Computed values

O11 Si2 V4 (space group P1); PET-OMat, harmonic (on a structure that the potential relaxed and DFT didn't); first phononic band gap edge ratio from a machine-learned interatomic potential (upper/lower, 1 when there is no gap) 1.04; vibrational zero-point energy calculated with a machine learning force field 80.3 meV/atom; MLIP vibrational entropy S_vib at 298 K 255 J/(mol K); harmonic heat capacity at 298 K by a learned potential 296 J/(mol K)
Ca3La3Sb4 (space group P4/nmm); PET-OMat, harmonic (on a structure that the potential relaxed and DFT didn't); first phononic band gap edge ratio from a machine-learned interatomic potential (upper/lower, 1 when there is no gap) 1; vibrational zero-point energy calculated with a machine learning force field 20.3 meV/atom; MLIP vibrational entropy S_vib at 298 K 433 J/(mol K); harmonic heat capacity at 298 K by a learned potential 243 J/(mol K)